YRhAgZn (F$\bar{4}$3m, #216) | HSE06 hybrid DFT | cell volume (16 atoms): 291.5 Å³
MgZn$_{3}$Sb$_{8}$O$_{16}$ (C222, #21) | r2SCAN+rVV10 | cell volume: 849.5 Å³ | number of formula units Z: 2
ZrSiO4 (I41/amd) | rigid-ion Morse (force field) | cell volume V: 262.0 Å³ | number of atoms in the cell: 24
USi$_{3}$ (uranium trisilicide) (Pm$\bar{3}$m, #221) | revTPSS | conventional cell volume (Z = 1): 62.84 Å³
TaW$_{5}$Rh$_{2}$ (P$\bar{4}$m2, #115) | MACE-MPA-0 (machine-learned potential) | volume of the conventional unit cell (Z = 1): 124.9 Å³
ordered Hf$_{0.5}$Zr$_{0.5}$Mo$_{2}$ (F$\bar{4}$3m, #216) | DFT-LDA | conventional cell volume (24 atoms): 417.1 Å³
La$_{2}$Ni$_{4}$Ge$_{3}$P (P4mm, #99) | r2SCAN meta-GGA | conventional cell volume (Z = 1): 168.5 Å³ | volume per atom: 16.85 Å³
rock-salt InSe (Fm-3m) | SOGGA | conventional cell volume: 193.5 Å³ | number of formula units Z: 4
CaGe (Cmcm, #63) | r2SCAN meta-GGA | volume of the unit cell: 197.1 Å³ | number of atoms in the cell: 8
Ce$_{3}$B$_{2}$N$_{4}$ (Immm, #71) | r2SCAN meta-GGA | unit cell volume (Z = 2): 233.1 Å³
PbTi2SnO6 (R32) | SevenNet-0 (machine-learned potential) | volume of the unit cell (hexagonal axes): 371.4 Å³ | number of formula units Z: 3
CuAlO2 (P3m1) | DFT-LDA | conventional cell volume (Z = 1): 42.30 Å³